Computed values

With r²SCAN+U, we obtain for Co1 Nb1 O6 Ra2 in I4/mmm a maximum sphere-projected spin moment of 2.93 Bohr magnetons.
Measurements on C on Si find a Schottky barrier for electrons of 0.55 eV (lightly doped n-type, diode saturation current). With r²SCAN+rVV10 with HSE06 band edges, we obtain for Fd-3m C(111) on Fd-3m Si(111) a conduction band offset (C relative to Si) of 3.25 eV.